CaGe2Ni2 (space group I4/mmm) | phonons alone in r²SCAN, at 300 K | mean free path of electrons at 300 K in r2SCAN, with any correction for spin-orbit coupling: 6.1 nm | phonon-limited resistivity at 300 K: 18.30 μΩ cm
C3OZr4 (space group Cmmm) | phonons alone in r²SCAN, at 300 K | mean free path of electrons at 300 K in r2SCAN, with any correction for spin-orbit coupling: 9.3 nm | phonon-limited resistivity at 300 K: 17.43 μΩ cm
Bi3Sc4Te (space group Cmmm) | the Boltzmann equation for a metal (on r²SCAN's electron-phonon coupling, with PBEsol's spin-orbit correction) | mean free path of electrons at 300 K in r2SCAN, with any correction for spin-orbit coupling: 9.8 nm | phonon-limited resistivity at 300 K in r2SCAN, with any correction for spin-orbit coupling: 27.03 μΩ cm | resistivity at 300 K of a square wire 8 nm wide in r2SCAN, with any correction for spin-orbit coupling: 43.2 μΩ cm | Drude lifetime of the electrons at 300 K in r2SCAN, with any correction for spin-orbit coupling: 17.5 fs | ratio of the highest to the lowest resistivity by direction: 1.05 | phonon-limited resistivity at 300 K along the best direction: 26.19 μΩ cm
BSc3Tl (space group Pm-3m) | the Boltzmann equation for a metal (on r²SCAN's electron-phonon coupling, with PBEsol's spin-orbit correction) | mean free path of electrons at 300 K in r2SCAN, with any correction for spin-orbit coupling: 2.6 nm | phonon-limited resistivity at 300 K in r2SCAN, with any correction for spin-orbit coupling: 100.25 μΩ cm | resistivity at 300 K of a square wire 8 nm wide in r2SCAN, with any correction for spin-orbit coupling: 133.3 μΩ cm | Drude lifetime of the electrons at 300 K in r2SCAN, with any correction for spin-orbit coupling: 7.0 fs | ratio of the highest to the lowest resistivity by direction in r2SCAN, with any correction for spin-orbit coupling: 1.00 | phonon-limited resistivity at 300 K along the best direction in r2SCAN, with any correction for spin-orbit coupling: 100.25 μΩ cm
BiCu3S4 (space group Pmn2_1) | the Boltzmann equation for a metal (on r²SCAN's electron-phonon coupling, with PBEsol's spin-orbit correction) | mean free path of electrons at 300 K in r2SCAN, with any correction for spin-orbit coupling: 1.3 nm | phonon-limited resistivity at 300 K: 226.31 μΩ cm | resistivity at 300 K of a square wire 8 nm wide in r2SCAN, with any correction for spin-orbit coupling: 184.0 μΩ cm | Drude lifetime of the electrons at 300 K in r2SCAN, with any correction for spin-orbit coupling: 5.0 fs | ratio of the highest to the lowest resistivity by direction in r2SCAN, with any correction for spin-orbit coupling: 1.85 | phonon-limited resistivity at 300 K along the best direction in r2SCAN, with any correction for spin-orbit coupling: 161.04 μΩ cm
CTaTi2 (space group C2/m) | the Boltzmann equation for a metal (on r²SCAN's electron-phonon coupling, with PBEsol's spin-orbit correction) | mean free path of electrons at 300 K in r2SCAN, with any correction for spin-orbit coupling: 3.4 nm | phonon-limited resistivity at 300 K: 44.96 μΩ cm | resistivity at 300 K of a square wire 8 nm wide in r2SCAN, with any correction for spin-orbit coupling: 31.3 μΩ cm | Drude lifetime of the electrons at 300 K in r2SCAN, with any correction for spin-orbit coupling: 8.0 fs | ratio of the highest to the lowest resistivity by direction in r2SCAN, with any correction for spin-orbit coupling: 4.12 | phonon-limited resistivity at 300 K along the best direction in r2SCAN, with any correction for spin-orbit coupling: 24.43 μΩ cm